Computed values

With r²SCAN, we obtain for NaSrInF6 (space group P-31c) an energy above the ground-state hull of 32 meV atom⁻¹, a crystal binding energy relative to isolated atoms of 4.50 eV per atom and a ρ_calc of 3.94 g cm⁻³.
With r²SCAN, we obtain for Ca2Pt2Zn3 (space group C2/m) a plasma frequency ω_p of 4.59 eV, an rms Fermi velocity ⟨v_F²⟩^(1/2) of 5.90 ×10⁵ m/s, a bulk resistivity × electron mean free path of 14.8 ×10⁻¹⁶ Ω m², an ω_p,min of 3.71 eV, a highest plasma frequency ω_p in any direction of 5.06 eV and a product of bulk resistivity and mean free path (ρ_0λ) along the optimal axis of 12.3 ×10⁻¹⁶ Ω m².
With r²SCAN, we obtain for FeNi4Ru (space group P-1) a resistivity–mean free path product along the worst axis of 16.3 ×10⁻¹⁶ Ω m² and a spin polarization P of the electric current of 40 %.
Calculations on AuHf16N16Sc7 (space group Fmmm) with r²SCAN yield a shear elastic modulus of 93 GPa and an elastic modulus (E) of 236 GPa.
Calculations on As vacancy in LaYZn2As2O2 (space group P4mm) (site 1a at 0 0 0.46) with DD-RSH-CAM yield a (-2/-3) level relative to the valence band maximum of 1.61 eV and a (-2/-3) level's depth below the conduction band minimum of 0.17 eV.
With PBEsol, we obtain for GaLiPtTi (space group F-43m) (in the unit cell of LiZrPtGa) a hole effective mass m_h* harmonically averaged over directions of 1.084 mₑ and an optical transition energy (median) of 2.156 eV.
Calculations on CuF6Zn2 (space group Pnnm) with r2SCAN+U yield an E_f of -2.33 eV per atom.
Calculations on Cl4LiRbSr (space group P2_1/m) with HSE06 yield a calculated direct band gap of 6.42 eV and a calculated band-gap energy (incl. SOC) of 6.41 eV.
Calculations on Ag3S6Sr2U (space group C2/m) with r²SCAN yield a m_n* at 17° to the bc-plane normal of 3.3 mₑ, an electron effective mass m_e* along the b direction of 3.3 mₑ and a m_e* at 17° from c of 6.0 mₑ.
Calculations on BeMg2S4Zn (space group R3m) with r2SCAN0 yield a calculated bandgap of 5.02 eV.
Calculations on a neutral In-site vacancy (site 2 of 2) in AlAsIn3P3 (space group Cm) (supercell of 32 atoms) with HSE06 (remark: doubtful: the cell, or its vacuum, may be too small for this result) yield a calculated largest energy gap near the Fermi level of 1.707 eV.
With HSE06, we obtain for Na4Pb (space group I4/m) a calculated bandgap of 0.00 eV.